orthorhombic Cd2 Mg1 Te3 [No. 36], in the MgHg2Te3 lattice
functional: DFT (r2SCAN)
wavenumber of the lowest-lying optical phonon at the Brillouin zone centre (negative if imaginary): 31.64 cm^-1

orthorhombic As2 B1 Ga3 Sb2 [No. 25]
functional: DFT (r2SCAN)
wavenumber of the lowest-lying optical phonon at the Brillouin zone centre (negative if imaginary): 54.22 cm^-1

rhombohedral B1 Cl2 K1 Se3 Zn2 [No. 155]
functional: SevenNet-0 (machine-learned potential)
remark: doubtful: it relaxed to a cell whose proportions differ from the given one's by over 8%
wavenumber of the lowest-lying optical phonon at the Brillouin zone centre (negative if imaginary): -39.23 cm^-1

full-Heusler ScCo2Sn, under biaxial strain of +3% in the (001) plane, other dimensions fixed
functional: DFT (r2SCAN)
wavenumber of the lowest-lying optical phonon at the Brillouin zone centre (negative if imaginary): 150.0 cm^-1

orthorhombic Al3 La2 Si1 [No. 25]
functional: SevenNet-0 (machine-learned potential)
wavenumber of the lowest-lying optical phonon at the Brillouin zone centre (negative if imaginary): 65.72 cm^-1

tetragonal C4 Nb3 Zr1 [No. 139]
functional: SevenNet-l3i5 (machine-learned potential)
wavenumber of the lowest-lying optical phonon at the Brillouin zone centre (negative if imaginary): 136.2 cm^-1

monoclinic Ge3 Pt4 Si1 [No. 8]
functional: PET-OMAD-S (machine-learned potential)
wavenumber of the lowest-lying optical phonon at the Brillouin zone centre (negative if imaginary): 64.87 cm^-1

triclinic Ag1 O4 S1 [No. 2], (010) biaxial strain, ε = +1.5%
functional: PET-OMAD-S (machine-learned potential)
wavenumber of the lowest-lying optical phonon at the Brillouin zone centre (negative if imaginary): 62.10 cm^-1